{"formula": "ZnCdSeO", "sg": "I212121", "xc": "GGA-PBE", "unit cell volume [Å³]": 311.7, "number of formula units Z": 4, "volume per atom [Å³]": 19.48}
{"formula": "PdLaSi3", "sg": "I4mm", "xc": "r²SCAN", "unit cell volume [Å³]": 183.8, "number of atoms in the cell": 10, "volume per atom [Å³]": 18.38}
{"formula": "UInNa2Cl8", "sg": "P2/m", "xc": "r²SCAN+U", "unit cell volume (12 atoms) [Å³]": 331.8, "volume per atom [Å³]": 27.65}
{"formula": "NiSc2As", "sg": "Amm2", "xc": "HSE", "unit cell volume (Z = 2) [Å³]": 141.2}